Formula, Space group, Theory, Result
Cr4N, "Fdd2, No. 43", DFT-r2SCAN, volume of the unit cell (Z = 8) 414.0 Å³
La3N3Ni2P2, "I4/mmm, No. 139", SevenNet-0 (machine-learned potential), volume of the unit cell 305.5 Å³; number of formula units Z 2
Ca4EuO(BO3)3 (europium calcium oxyborate), "Cm, No. 8", DFT-r2SCAN, volume of the unit cell 451.8 Å³; number of formula units Z 2; volume per atom 12.55 Å³
Nb4VSn2, R-3m, SevenNet-0 (machine-learned potential), volume of the unit cell (hexagonal axes) 393.3 Å³; number of formula units Z 3
Ge8PbSn3, "Cm, No. 8", DFT-HSE06, volume of the unit cell 650.1 Å³; number of formula units Z 2
GeNi6Te2, "I4mm, No. 107", DFT-r2SCAN, volume of the unit cell 259.0 Å³; number of formula units Z 2
FeCr2Se4, Fd-3m, DFT-PBEsol, volume of the unit cell (56 atoms) 1081 Å³
PtSe2Te2V, "P2/m, No. 10", PBE+D3(BJ), volume of the unit cell (6 atoms) 134.5 Å³
BiLi3O4, "C2/m, No. 12", DFT-r2SCAN, volume of the unit cell 163.7 Å³; number of atoms in the cell 16
B4Ir4Th, "P42/n, No. 86", DFT-r2SCAN, volume of the unit cell (18 atoms) 235.6 Å³
AgGa2LiTe4, "I-4, No. 82", DFT-HSE06, volume of the unit cell (Z = 2) 486.2 Å³
CsH5KN, "Cm, No. 8", PET-MAD-S 1.6 (machine-learned potential), volume of the unit cell 287.0 Å³; number of formula units Z 2